Computed values

[r2SCAN meta-GGA] Zr2Be4H3 (space group Pm, #6): magnetic moment = 0.00 μB/formula unit
[TM] Ba2IrPdO6 (space group Fm-3m, #225) (remark: not the ground state; doubtful: a missing or small moment may come from starting with too little spin, or none): magnetic moment = 0.00 μB/formula unit
[DFT (PBE)] Ba3CaMn4O12 (space group P-3m1, #164) (remark: not the ground state): magnetic moment = 12.0 μB/formula unit
[r2SCAN+rVV10] Tl3InTeSe3 (space group Cm, #8): magnetic moment = 0.00 μB/formula unit
[r2SCAN+U+rVV10] Tl3V2Br9 (space group P6_3/mmc, #194): magnetic moment = 0.00 μB/formula unit
[r2SCAN meta-GGA] MnWO4 (space group P2/c, #13): magnetic moment = 0.00 μB/formula unit
[r2SCAN meta-GGA] LaCrN2 (space group P4/nmm, #129): magnetic moment = 0.00 μB/formula unit
[HSE06 hybrid DFT] Cu3Ga3SiSe8 (space group P-4): magnetic moment = 0.00 μB/formula unit
[r2SCAN meta-GGA] Li2CoH7 (space group P4_2nm, #102): magnetic moment = 0.00 μB/formula unit
[r2SCAN meta-GGA] Rb2LiGaF6 (space group Fm-3m, #225): magnetic moment = 0.00 μB/formula unit
[r2SCAN+U] V6O11F (space group C2, #5): magnetic moment = 7.00 μB/formula unit
[HSE06 hybrid DFT] TaRhNiMn (space group I-4m2) (remark: doubtful: it relaxed to a cell whose proportions differ from the given one's by over 8%): magnetic moment = 0.00 μB/formula unit
[r2SCAN meta-GGA] Ni3Be2Ga (space group P4/mmm, #123): magnetic moment = 0.00 μB/formula unit
[HSE06 hybrid DFT] VF3 (space group R-3c): magnetic moment = 2.0 μB/formula unit
[r2SCAN+U+rVV10] BaFe2O3(OH)2·7H2O (space group P-1, #2): magnetic moment = 0.00 μB/formula unit
[optB86b-vdW] monoclinic WO2: magnetic moment = 0.00 μB/formula unit
[DFT (PBEsol)] Ti3Co3Ge2Si (space group P-62m, #189): magnetic moment = 0.26 μB/formula unit
[r2SCAN meta-GGA] Ni3Si5P (space group Imm2, #44): magnetic moment = 0.00 μB/formula unit
[HSE06+D3] As2SeS2 (space group R-3m): magnetic moment = 0.00 μB/formula unit
[r2SCAN meta-GGA] Th2Ni2Sn (space group Cmmm): magnetic moment = 0.00 μB/formula unit
[r2SCAN+rVV10] Rh2IrPt4Cu2 (space group Immm, #71): magnetic moment = 0.00 μB/formula unit
[DFT (PBE)] Hg2Au7I11 (space group C2, #5): magnetic moment = 0.00 μB/formula unit
[r2SCAN meta-GGA] K3Cd2In2As4 (space group I-4m2): magnetic moment = 0.00 μB/formula unit
[r2SCAN meta-GGA] Hf3RuOs2 (space group Cmmm, #65): magnetic moment = 0.00 μB/formula unit